Task: estimate the PBEsol result for CsCl-type SrCd ([001], [110] shear strain component = +1.12%) (remark: doubtful: the differences between the cells may be largely numerical noise or rounding).
Answer: Drude plasma energy (mean over directions) 4.805 eV and resistivity times mean free path, ρλ (mean over directions) 15.28 10⁻¹⁶ Ω m²

Q: What does MACE-MPA-0 (machine-learned potential) give for TiWC [#160]?
A: The lowest optical phonon at the zone centre (negative if imaginary) is 182.9 cm⁻¹.

Task: estimate the r2SCAN+rVV10 result for NiRhTe4 [#12].
Answer: formation energy -0.4 eV per atom

Q: What does r2SCAN+rVV10 give for In3PS2 [#156]?
A: The density-of-states mass of the electrons is 0.13 mₑ, the electron mass in the lightest direction is 0.09 mₑ, the electron mass in the heaviest direction is 0.17 mₑ, the electrons' distance to the next band at their edge is 1.45 eV, the density-of-states mass of the holes is 0.71 mₑ and the hole mass in the lightest direction is 0.12 mₑ.

Q: What does r²SCAN give for LiPd2Al [#225]?
A: The density is 7.66 g/cm³, the cohesive energy is 4.15 eV/atom and the states at Fermi level is 0.42 per eV per atom.

Q: What does r2SCAN+rVV10 give for NaFeWO5 [P212121]?
A: The density is 5.35 g/cm³ and the cohesive energy is 5.65 eV/atom.

Q: What does PBE give for Li2PbO2 [#164]?
A: The magnetic moment is 0.0 μB per atom.

Task: estimate the PBEsol result for cubic aluminum nitride [#216] (+1.6% (001) biaxial strain).
Answer: lowest optical phonon at the zone centre (negative if imaginary) 627.6 cm⁻¹ and mean electronic relative permittivity 4.670
When unstrained AlN (zinc blende, F-43m) is measured, the electronic permittivity is 4.2.